DFT results

tetragonal Au₂F₂SSeSr₂ [P4mm]; SevenNet-l3i5 (machine-learned potential); unit cell volume (Z = 1): 158.6 Å³
rhombohedral B₂Na₃Pt₇ [R-3m]; r2SCAN; cell volume (hexagonal axes): 575.3 Å³; number of atoms in the cell: 36
trigonal CHf₃N₃Ta [P3m1]; PET-OMat-S (machine-learned potential); volume of the unit cell (Z = 1): 92.96 Å³; volume per atom: 11.62 Å³
monoclinic LuO₇ScSi₂ [C2/c]; r2SCAN; volume of the unit cell: 532.6 Å³; number of atoms in the cell: 44; volume per atom: 12.10 Å³